Compound  Symmetry  System  Method  Remark  Surface formation energy [J m⁻²]
CsCl-type IrGa  -  (110) surface plane, terminated by IrGa over IrGa  r²SCAN  -  1.16
LaHfAs2  R-3m  (10-10) surface plane, 9.2 Å thick  r²SCAN  -  1.52
YbB12  Fm-3m  (111) surface plane  r²SCAN+rVV10  -  3.42
Zr2CuZn6  P-3m1  (0001) surface plane, 11.0 Å thick  r²SCAN+SOC  -  1.33
Zr3N  P6322  (10-10) surface  LDA  -  2.15
Sm4MgRh  F-43m  (111) surface plane  r²SCAN  -  1.00
Sr2CaBN3  P4/mmm  (100) surface plane, terminated by half a plane of Sr2N over CaBN2  r²SCAN  The ionisation energy lies outside the usual range, so it may be wrong  0.77
Zr2Ni3Ga5  Cmc21  (010) surface, no spin  r²SCAN  -  1.48
HfCo6Ge6  P6/mmm  (10-11) surface plane, terminated by 2 Ge over 3 Co  r²SCAN  -  1.65
Co2Sc2O3S2  Imm2  (150) surface plane  r²SCAN  -  0.63
Sr2Pb  P6_3/mmc  (11-23) surface plane  r²SCAN  -  0.60
BaZrSiO5  C2/c  (130) surface plane, terminated by 2 O over O  r²SCAN  -  1.08